Simulation summary

Crystal, Space group, Theory, "Critical temperature Tc (Coulomb pseudopotential μ* = 0.10, 4f moments excluded) [K]", "Critical temperature Tc (Coulomb pseudopotential μ* = 0.16, 4f moments excluded) [K]"
Dy4NiGa12, Im-3m, r²SCAN, 0.00, 0.00